DFT results

## La3AlGe (C2/m)
r2SCAN meta-GGA results
Ge quadrupolar coupling constant CQ (absolute value): 12.8 MHz
highest Ge NQR frequency: 2.12 MHz

## WSn2S5Te (P3m1)
DFT-LDA results
density of states within about 0.2 eV of the Fermi energy: 0.170 states/eV per atom